LiTlSSe (space group Cc) by DFT (PBEsol) (remark: doubtful) -> static permittivity 12
Ag₂SnF₆ (space group P-31m, trigonal) by DFT (r2SCAN) -> static permittivity 7
Al4SnSiSe2 (space group I-4) by r²SCAN+D3(BJ) -> static permittivity 13
Ca₂HfSnO₆ (space group C2/m, monoclinic), on the lattice of Sr2HfSnO6 by DFT (r2SCAN) -> static permittivity 45
Sr₃Co(CN)₃ (space group P6₃/m, hexagonal) by DFT (r2SCAN) -> static permittivity 12
Ca₂BiSbO₆ (space group R-3, rhombohedral) by DFT (PBEsol) -> static permittivity 23
Ba5HfN4F2 (space group Amm2) by DFT (r2SCAN) -> static permittivity 15
MnPd₂O₆ (space group P-31m, trigonal) by r²SCAN+rVV10 and HSE06 -> static permittivity 13